formula, space group, system, method, remark, result, measured
rhombohedral H3O5LiS, "R3, rhombohedral", -, G0W0@r2SCAN, -, "lowest direct Eg^QP (G0W0 from r2SCAN) 9.35 eV; energy difference between the lowest direct and fundamental quasiparticle gaps (G₀W₀, r²SCAN starting point) 0.06 eV", -
rhombohedral BiSbTe3, "R3m, rhombohedral", -, HSE06+D3, -, calculated direct band gap 0.42 eV; theoretical density 7.55 g/cm^3; energy relative to competing phases 2 meV per atom, -
zinc blende cadmium(II) selenide, "F-43m, cubic", +0.5% (001) biaxial strain, RPBE, -, calculated lowest direct band-gap energy E_dir 0.545 eV, "unstrained CdSe (sphalerite, F-43m): band gap = 1.7 eV (300 K, direct)"
cubic Au-Cu compound Au3Cu, "Pm-3m, cubic", -, DFT (PBE), doubtful, N(E) within ~0.2 eV of EF 0.267 states/eV per atom, -
rhombohedral Bi2Se3, R-3m, "sheet, 1 layer", PET-OMat-S+D3(BJ) (machine-learned potential), -, energy of cleavage 0.36 J/m2, -
tetragonal stannous sulfide (SnS), "P4/nmm, tetragonal", -, DFT (PBE), -, magnetization M 0.00 μB per atom, -
monoclinic Y2GeSiO7, "Cm, monoclinic", -, DFT (PBE), -, static dielectric constant ε0 10.4, -
tetragonal potassium copper molybdenum sulfide KCuMoS4, "I-4, tetragonal", -, HSE06 hybrid DFT, -, calculated electronic band gap 1.89 eV, -